Computed values

[DFT (PBE)] Mo3O5F (#31): total magnetic moment per formula unit = 0.00 μB
[r2SCAN+rVV10] GaAl4As5 (#160): net moment per formula unit = 0.00 μB
[r2SCAN meta-GGA] EuRh2P2 (#139): magnetic moment = 0.00 μB/formula unit
[r2SCAN meta-GGA] Eu2AgAuAs2 (#187) (remark: another spin order may be lower): magnetic moment = 13.98 μB per formula unit
[r2SCAN+rVV10] Ag2ZnSiO4 (#7): total spin moment per formula unit = 0.00 μB
[r2SCAN+rVV10] BaMn2Si2 (I4/mmm): total spin moment per formula unit = 0.00 μB
[r2SCAN+U] Sr3Co2O6 (#167): magnetic moment = 0.00 μB per formula unit
[r2SCAN meta-GGA] NiRuIrPt (#99): total magnetic moment = 0.66 μB/formula unit
[r2SCAN meta-GGA] Ba24Zr5RuO36 (#147) (remark: the magnetic order is undecided): magnetic moment = 2.00 μB/formula unit
[TPSS] SrCo2As2 (I4/mmm) (remark: other calculations of this phase find no net moment): net moment per formula unit = 1.09 μB
[HSE06 hybrid DFT] La4CoNi3O10 (P-1) (remark: another spin order may be lower): total spin moment per formula unit = 5.00 μB
[r2SCAN meta-GGA] Bi2HgSn2F4 (P-3m1): total magnetic moment per formula unit = 0.00 μB